Q: What does vdW-DF3-opt2 give for weissbergite (TlSbS2) in P-1?
A: The unit cell volume is 426.7 Å³ and the number of atoms in the cell is 16.

Task: estimate the PBEsol result for MgPt in P2₁3.
Answer: unit cell volume 127.1 Å³ and number of formula units Z 4

Task: estimate the r2SCAN+U result for MnAgCl₄ in Fdd2.
Answer: unit cell volume 1101 Å³ and number of formula units Z 8

Q: What does HSE06 give for ordered Mg₀.₂Cd₀.₈Se₀.₆Te₀.₄ in R3m?
A: The unit cell volume (hexagonal axes) is 929.1 Å³, the number of atoms in the cell is 30 and the volume per atom is 30.97 Å³.

Q: What does PET-OMAD-S (machine-learned potential) give for GaLiNaSbS₄ in P2/m?
A: The unit cell volume is 152.5 Å³, the number of atoms in the cell is 8 and the volume per atom is 19.07 Å³.

Q: What does HSE06 give for V₂TaNa₉Te₁₂ in P3m1?
A: The unit cell volume is 755.4 Å³ and the number of atoms in the cell is 24.

Q: What does vdW-DF2 give for WVO4 in Cmmm?
A: The unit cell volume is 137.3 Å³, the number of atoms in the cell is 12 and the volume per atom is 11.44 Å³.

Q: What does PBEsol give for ordered Ge₀.₇₅Si₀.₂₅ in P4̄m2?
A: The unit cell volume (4 atoms) is 87.96 Å³ and the volume per atom is 21.99 Å³.

Q: What does HSE06 give for Al₄In₃SbAs₆ in Cm?
A: The unit cell volume (28 atoms) is 725.7 Å³.

Task: estimate the PBEsol result for Ga₃PAs₂ in P6₃mc.
Answer: unit cell volume (Z = 2) 261.3 Å³ and volume per atom 21.78 Å³

Task: estimate the r²SCAN result for GaTlMg₂ in F4̄3m.
Answer: unit cell volume 361.2 Å³ and number of atoms in the cell 16

Task: estimate the PET-OMat-S (machine-learned potential) result for ScZrAu6 in P4/mmm.
Answer: unit cell volume 151.0 Å³ and number of atoms in the cell 8

Q: What does PET-MAD-S 1.6 (machine-learned potential) give for Al3PAs2 in P3m1?
A: The unit cell volume (6 atoms) is 132.6 Å³.

Task: estimate the PBEsol result for As₃N₅ in Imm2.
Answer: unit cell volume 181.8 Å³, number of atoms in the cell 16 and volume per atom 11.36 Å³

Task: estimate the r2SCAN+rVV10 result for Au₄Pd₄RuBa₃ in P2.
Answer: unit cell volume 503.7 Å³ and number of atoms in the cell 24

Task: estimate the r2SCAN+U result for Fe₃CoLi₄O₈ in C2/m.
Answer: unit cell volume (Z = 2) 290.2 Å³